First-principles data

LaCo (space group Cmcm) by DFT (PBEsol) => unit cell volume (8 atoms) 172.2 Å³
alpha-silver gallium oxide by r2SCANh => volume of the conventional unit cell (hexagonal axes, 12 atoms) 142.6 Å³, volume per atom 11.88 Å³
rhombohedral NiCo (space group R-3m, No. 166) by EAM (force field) => unit cell volume (hexagonal axes) 66.18 Å³, number of formula units Z 3, volume per atom 11.03 Å³
cubic InPtV6 (space group Pm-3, No. 200) by r2SCAN+D3(BJ) => unit cell volume 112.6 Å³, number of atoms in the cell 8
gallium antimonide by DFT (r2SCAN) => conventional cell volume (8 atoms) 230.7 Å³
Cu4ZnSn (space group F-43m) by DFT (PBEsol) => conventional cell volume 326.6 Å³, number of atoms in the cell 24
cubic aluminum phosphide by PET-OMat-S (machine-learned potential) => cell volume 167.1 Å³, number of atoms in the cell 8
V4MoC4 (space group I4/m) by DFT (r2SCAN) => unit cell volume 180.1 Å³, number of atoms in the cell 18, volume per atom 10.01 Å³
HfNbSi2 (space group Pmmn) by DFT (PBE) => unit-cell volume 134.8 Å³, number of atoms in the cell 8
YPb3 (space group Pm-3m) by DFT (r2SCAN) => cell volume V (4 atoms) 114.8 Å³, volume per atom 28.71 Å³
CsCl-type AgBr (space group Pm-3m) by DFT (r2SCAN) => unit cell volume 45.34 Å³, number of atoms in the cell 2
orthorhombic dicobalt boride (space group Pnma, No. 62) by DFT (PBEsol) => unit cell volume (12 atoms) 101.7 Å³
orthorhombic TiHf2N (space group Immm, No. 71) by PET-OMat-S (machine-learned potential) => volume of the unit cell 130.8 Å³, number of formula units Z 2
trigonal CdTl2As2Te5 (space group P3m1, No. 156) by r2SCANh => volume of the unit cell (Z = 1) 317.9 Å³, volume per atom 31.79 Å³
orthorhombic As3InO4Se2 (space group Amm2, No. 38) by MACE-MPA-0 (machine-learned potential) => cell volume (20 atoms) 308.3 Å³
monoclinic Nb4C3 (space group C2/m, No. 12) by hybrid DFT (HSE06) => unit cell volume (Z = 2) 172.8 Å³